DFT results

Task: estimate the r²SCAN+rVV10 result for SrCaC2O6 in No. 26.
Answer: equilibrium crystal shape (ECS) sphericity Ψ 0.92